DFT results

Task: estimate the r²SCAN+rVV10 result for As₂BaGa₂ (space group P2/m, #10).
Answer: cell volume V 512.4 Å³, number of formula units Z 4 and volume per atom 25.62 Å³

Task: estimate the r2SCAN meta-GGA result for MgTi₃ (space group P-6m2, #187).
Answer: cell volume V 73.80 Å³, number of atoms in the cell 4 and volume per atom 18.45 Å³

Q: What does DFT (PBEsol) give for As₄Sr₃ (space group Fdd2, #43)?
A: The cell volume V (56 atoms) is 1551 Å³.

Q: What does SevenNet-l3i5+D3(BJ) (machine-learned potential) give for KNa₂P (space group Fm-3m, #225)?
A: The cell volume V is 352.8 Å³, the number of formula units Z is 4 and the volume per atom is 22.05 Å³.

Task: estimate the rev-vdW-DF2 result for haydeeite (Cl₂Cu₃H₆MgO₆).
Answer: cell volume V (18 atoms) 194.8 Å³

Q: What does DFT (PBEsol) give for AlO₃V (space group R32, #155)?
A: The cell volume V (hexagonal axes) is 276.4 Å³, the number of atoms in the cell is 30 and the volume per atom is 9.215 Å³.

Q: What does r2SCAN meta-GGA give for LiNO2 (space group Imm2)?
A: The cell volume V is 79.53 Å³ and the number of atoms in the cell is 8.

Task: estimate the r2SCAN meta-GGA result for Hf₆NZr₂ (space group P-3m1, #164).
Answer: cell volume V (Z = 1) 184.7 Å³

Task: estimate the r2SCAN meta-GGA result for ordered Sr₀.₅Ca₀.₅ZrO₃ (space group Pmn2₁, #31).
Answer: cell volume V 269.1 Å³ and number of atoms in the cell 20

Q: What does r2SCAN meta-GGA give for Na4TlCe3S8 (space group R-3m)?
A: The cell volume V (hexagonal axes) is 1167 Å³ and the number of atoms in the cell is 48.

Q: What does DFT (PBE) give for LaSe (lanthanum monoselenide) (space group Immm, #71)?
A: The cell volume V (4 atoms) is 113.7 Å³.

Task: estimate the DFT (PBEsol) result for zinc-blende aluminum arsenide.
Answer: cell volume V 183.7 Å³, number of formula units Z 4 and volume per atom 22.97 Å³